Computed values

1. D022 niobium trialuminide (NbAl3) (I4/mmm, #139): PBEsol+DMFT Sommerfeld coefficient 1.524 mJ/(mol K²)
2. LaCoGa4 (Cmcm): r2SCAN meta-GGA energy above hull (E_hull) 41 meV/atom, energy of cohesion 3.82 eV/atom, density of states at the Fermi level 0.37 per eV per atom, bare Sommerfeld coefficient 5.16 mJ/(mol K²), crystal density 7.28 g/cm³
3. Na-Rh compound Na2Rh (Fm-3m, #225), at 4 GPa: PBEsol+DMFT Sommerfeld coefficient 11.337 mJ/(mol K²)
4. Ba-Cu-Zn compound Ba3Cu4Zn2 (C2/m, #12): r2SCAN meta-GGA energy above hull (E_hull) 35 meV/atom, energy of cohesion 2.82 eV/atom, density of states at the Fermi level 0.59 per eV per atom, bare Sommerfeld coefficient 12.60 mJ/(mol K²), crystal density 5.79 g/cm³